{"formula": "hexagonal LaNi2Al3", "sg": "P6/mmm, hexagonal", "xc": "GGA-PBEsol", "volume of the unit cell [Å³]": 99.22, "number of atoms in the cell": 6, "volume per atom [Å³]": 16.54}
{"formula": "Ni2AsBi", "sg": "P-6m2", "xc": "PET-MAD-S 1.6 (machine-learned potential)", "volume of the unit cell (Z = 1) [Å³]": 66.73}
{"formula": "monoclinic HfMoSb4", "sg": "Cm, monoclinic", "xc": "r2SCAN+rVV10", "volume of the unit cell (12 atoms) [Å³]": 274.3}
{"formula": "monoclinic C6H5Cl2N", "sg": "P21/c, monoclinic", "xc": "r2SCAN+rVV10", "volume of the unit cell (Z = 4) [Å³]": 631.1}
{"formula": "monoclinic Mg2Si2AsP3", "sg": "C2, monoclinic", "xc": "HSE", "volume of the unit cell [Å³]": 342.7, "number of formula units Z": 2}
{"formula": "orthorhombic Cd2TeSe", "sg": "Pmc21, orthorhombic", "xc": "SevenNet-l3i5 (machine-learned potential)", "volume of the unit cell [Å³]": 264.8, "number of formula units Z": 2}
{"formula": "monoclinic CdHgZn6TeSe7", "sg": "Cm, monoclinic", "xc": "GGA-PBEsol", "volume of the unit cell [Å³]": 786.1, "number of atoms in the cell": 32}
{"formula": "hexagonal Mo5As2P3", "sg": "P-6m2, hexagonal", "xc": "PET-OMat-S (machine-learned potential)", "volume of the unit cell [Å³]": 151.9, "number of formula units Z": 1}
{"formula": "tetragonal ScTaO4", "sg": "P-4m2, tetragonal", "xc": "GGA-PBEsol", "volume of the unit cell [Å³]": 62.53, "number of atoms in the cell": 6, "volume per atom [Å³]": 10.42}
{"formula": "orthorhombic AsPO4", "sg": "Cmcm, orthorhombic", "xc": "HSE", "volume of the unit cell [Å³]": 332.2, "number of atoms in the cell": 24}
{"formula": "rhombohedral CoAg", "sg": "R-3m, rhombohedral", "xc": "GGA-PBEsol", "volume of the unit cell (hexagonal axes, Z = 3) [Å³]": 82.51}
{"formula": "orthorhombic Lu5Os3Ir8B2", "sg": "Amm2, orthorhombic", "xc": "r²SCAN", "volume of the unit cell [Å³]": 574.6, "number of formula units Z": 2, "volume per atom [Å³]": 15.96}
{"formula": "Mo2Si2N5", "sg": "R3m", "xc": "r²SCAN", "volume of the unit cell (hexagonal axes) [Å³]": 283.0, "number of atoms in the cell": 27, "volume per atom [Å³]": 10.48}
{"formula": "rhombohedral Cs2Na2HgAs2", "sg": "R-3m, rhombohedral", "xc": "HSE", "volume of the unit cell (hexagonal axes) [Å³]": 819.7, "number of formula units Z": 3}
{"formula": "tetragonal HfCu3S4", "sg": "I-42m, tetragonal", "xc": "r²SCAN", "volume of the unit cell [Å³]": 308.4, "number of atoms in the cell": 16}
{"formula": "tetragonal MoB", "sg": "I41/amd, tetragonal", "xc": "HSEsol", "volume of the unit cell (Z = 8) [Å³]": 160.1, "volume per atom [Å³]": 10.00}
{"formula": "trigonal InAu2ZnGa", "sg": "P3m1, trigonal", "xc": "PET-MAD-S 1.6 (machine-learned potential)", "volume of the unit cell (5 atoms) [Å³]": 99.62}
{"formula": "monoclinic Sc3NiGe3", "sg": "C2/m, monoclinic", "xc": "r²SCAN", "volume of the unit cell [Å³]": 491.7, "number of atoms in the cell": 28, "volume per atom [Å³]": 17.56}
{"formula": "orthorhombic MgSi", "sg": "Cmcm, orthorhombic", "xc": "HSE12s+SOC", "volume of the unit cell (Z = 4) [Å³]": 149.2}
{"formula": "hexagonal Y3IrNi2Al3", "sg": "P-62m, hexagonal", "xc": "AM05", "volume of the unit cell [Å³]": 163.3, "number of formula units Z": 1}
{"formula": "cubic Zr3Ni6Al2", "sg": "Im-3m, cubic", "xc": "r²SCAN", "volume of the unit cell (44 atoms) [Å³]": 623.0, "volume per atom [Å³]": 14.16}
{"formula": "hexagonal LuPtAl", "sg": "P-62m, hexagonal", "xc": "r²SCAN", "volume of the unit cell [Å³]": 168.8, "number of formula units Z": 3}
{"formula": "orthorhombic AuAg2Sn2", "sg": "Pmma, orthorhombic", "xc": "PET-OMat-S (machine-learned potential)", "volume of the unit cell [Å³]": 223.7, "number of formula units Z": 2}
{"formula": "orthorhombic Mg6SiGe3", "sg": "Imma, orthorhombic", "xc": "SevenNet-l3i5 (machine-learned potential)", "volume of the unit cell (40 atoms) [Å³]": 799.1, "volume per atom [Å³]": 19.98}